First-principles data

Compound & Symmetry & Functional & Result \\
\hline
monoclinic CuPt2Se4 & P2/m, #10 & r²SCAN+rVV10 & rigidity modulus 34 GPa; modulus of elasticity in tension 90 GPa \\
tetragonal La2IrPd3Ge4 & P4mm, #99 & DFT-r2SCAN & rigidity modulus 37.1 GPa; modulus of elasticity in tension 101 GPa; Poisson's ratio ν 0.37; density 9.28 g cm⁻³; bulk modulus (K) 126 GPa; universal elastic anisotropy index 0.90 \\